At the DFT (PBEsol) level, the Mn-In-Ga compound Mn9InGa2 [P-62m, No. 189] (remark: doubtful) shows a unit-cell volume of 141.9 Å³ and a number of atoms in the cell of 12.
According to r2SCAN+rVV10, MoO3-II [P21/m] has a unit cell volume (8 atoms) of 98.40 Å³.
According to optB86b-vdW, the Ag-Pd-Zn compound Ag2Pd3Zn [P4/mmm, No. 123] has a cell volume V of 91.95 Å³ and a number of formula units Z of 1.
According to DFT (PBEsol), sodium mercury antimonide (Na4HgSb2) [R-3m, No. 166] has a unit-cell volume (hexagonal axes) of 699.8 Å³ and a number of formula units Z of 3.